monoclinic CaMgV$_2$O$_7$ [C2, No. 5]
functional: PBEsol
volume of the conventional unit cell: 289.6 Å³
number of formula units Z: 2

CsZnSb2 [P21/c]
functional: r2SCAN
cell volume V (16 atoms): 601.4 Å³
volume per atom: 37.59 Å³

cubic Cs$_2$ICl [Fm-3m, No. 225]
functional: r²SCAN+rVV10
unit cell volume: 658.1 Å³
number of atoms in the cell: 16
volume per atom: 41.13 Å³

orthorhombic Au$_3$TlSi [Amm2, No. 38]
functional: r2SCAN
volume of the unit cell (Z = 2): 217.4 Å³

tetragonal LaInH [P4/mmm, No. 123]
functional: r2SCAN
unit cell volume (Z = 1): 61.32 Å³

tetragonal AgGaGeO$_4$ [I-4, No. 82]
functional: MACE-MPA-0 (machine-learned potential)
unit cell volume (Z = 2): 217.5 Å³
volume per atom: 15.54 Å³

hexagonal Mn$_4$GaC$_2$As [P-6m2, No. 187]
functional: LDA
unit cell volume (Z = 1): 83.11 Å³

cubic Ag$_6$CdCl$_8$ [Fm-3m, No. 225]
functional: r²SCAN+rVV10
unit cell volume (60 atoms): 1324 Å³

InAlPAs [Pmm2]
functional: r2SCAN
conventional cell volume: 96.61 Å³
number of atoms in the cell: 4
volume per atom: 24.15 Å³

monoclinic Ta$_2$Nb$_2$SSe$_7$ [Cm, No. 8]
functional: PBE+D3(BJ)
unit cell volume: 505.4 Å³
number of formula units Z: 2

triclinic SnGeSi [P-1, No. 2]
functional: r2SCAN
unit cell volume (6 atoms): 152.7 Å³

2H delafossite copper aluminum dioxide
functional: LDA
cell volume (Z = 2): 76.76 Å³
volume per atom: 9.594 Å³

Al4P2AsSb [Pm]
functional: revTPSS
volume of the unit cell: 185.8 Å³
number of formula units Z: 1

WAl5 [R32]
functional: LDA
conventional cell volume (hexagonal axes, 18 atoms): 268.1 Å³

Li2S [P42/mnm]
functional: PBEsol+D3(BJ)
unit cell volume: 103.3 Å³
number of atoms in the cell: 6
volume per atom: 17.22 Å³

tetragonal Nb$_3$W$_2$Mo$_4$ [I4/mmm, No. 139]
functional: r2SCAN
unit cell volume (18 atoms): 294.8 Å³